PBEsol predicts that the cesium potassium gold phosphide Cs3KAu2P2 (Pm, #6) (remark: doubtful) has a static k value of 15.3.
r2SCAN+U and HSE06 predicts that Y2AlVO6 (P21/c) has a static k value of 17.5.
r2SCAN+rVV10 and HSE06 predicts that the silver manganese indium selenide AgMn2InSe4 (I-42m, #121) has a static k value of 8.7.
r2SCAN and r2SCAN+rVV10 gives SeF (P1, #1) a static k value of 5.9.
r2SCAN+U+rVV10, with HSE06's ε∞ gives trirutile Cr2WO6 a static k value of 17.5.
r2SCAN gives the lithium iridium selenide LiIrSe2 (P-3m1, #164) (lattice parameters set to LiIrS2 values) (remark: doubtful) a static k value of 16.8.
r2SCAN predicts that Ag2Au2SnPbO4 (C2, #5) (biaxial ε_∥ = +1%, (001) plane) (remark: doubtful) has a static k value of 14.1.
r2SCAN gives the strontium lanthanum zirconium oxide SrLa2ZrO6 (R3, #146) a static k value of 19.1.
r2SCAN+U and HSE06 predicts that NiCr2GeO6 (R3, #146) has a static k value of 10.5.
r2SCAN predicts that the sodium platinum hydride Na2PtH4 (I4/mmm, #139) has a static k value of 6.5.
r2SCAN gives Na2SnTeO6 (P-31c, #163) a static k value of 8.1.
r2SCAN predicts that Sr2GeO4 (Ama2) (-2% biaxial strain in the (010) plane) has a static k value of 11.5.
PBEsol predicts that Zn4InGaO7 (P63/mmc) (-2.4% biaxial strain in the (0001) plane) (remark: doubtful) has a static k value of 10.8.
r2SCAN+U and HSE06 predicts that the strontium iron oxide Sr2Fe2O5 (Ima2, #46) has a static k value of 18.4.
r2SCAN+U and HSE06 gives Zn3V4(PO4)6 (P-1) a static k value of 9.4.
r2SCAN predicts that NaZr2(PO4)3 (R-3c) has a static k value of 9.3.